DFT-r2SCAN run on Ti2SiWC4 (space group P3m1) finished: unit-cell volume (16 atoms) = 197.7 Å³, volume per atom = 12.36 Å³
DFT-PBEsol run on K2NaH2F (space group Cmcm) finished: conventional cell volume = 435.4 Å³, number of atoms in the cell = 24, volume per atom = 18.14 Å³
PET-OMat-S+D3(BJ) (machine-learned potential) run on Ga4PAs3 (space group R3m) finished: unit cell volume (hexagonal axes) = 533.5 Å³, number of atoms in the cell = 24
DFT-PBEsol run on MnCo5Pt2 (space group I4/mmm) finished: cell volume V = 190.2 Å³, number of formula units Z = 2, volume per atom = 11.89 Å³
DFT-PBEsol run on bcc Fe finished: unit cell volume (2 atoms) = 21.68 Å³
HSEsol run on SrY2O4 (space group R3m) finished: unit cell volume (hexagonal axes) = 679.1 Å³, number of atoms in the cell = 42
DFT-HSE06 run on GaSn (space group P-6m2) (remark: doubtful: it relaxed to a cell whose proportions differ from the given one's by over 8%) finished: conventional cell volume = 47.41 Å³, number of formula units Z = 1
DFT-r2SCAN run on WPd2Cu (space group R3m) finished: unit cell volume (hexagonal axes, Z = 3) = 172.9 Å³
DFT-PBEsol run on Ga4AlP4Sb (space group Cm) finished: unit-cell volume = 433.0 Å³, number of formula units Z = 2, volume per atom = 21.65 Å³
r²SCAN+rVV10 run on C14H14BrN (space group P-1) finished: unit cell volume = 562.2 Å³, number of atoms in the cell = 60
HSEsol run on cubic perovskite CsCaH3 finished: unit-cell volume (5 atoms) = 94.33 Å³
BEEF-vdW run on Hg2Mg3S2Te3 (space group Imm2) finished: cell volume = 621.9 Å³, number of atoms in the cell = 20
PBEsol+D3(BJ) run on Bi2Sb2STe5 (space group P1) finished: unit cell volume = 304.3 Å³, number of formula units Z = 1
DFT-r2SCAN run on Pt2Ga2Al (space group P-3m1) finished: volume of the conventional unit cell (5 atoms) = 80.80 Å³
PET-OMat-S (machine-learned potential) run on In4TeSe2S (space group Cm) finished: cell volume (16 atoms) = 478.5 Å³
OFR2 run on SnAu (space group R-3m) finished: volume of the unit cell (hexagonal axes) = 134.3 Å³, number of formula units Z = 3, volume per atom = 22.39 Å³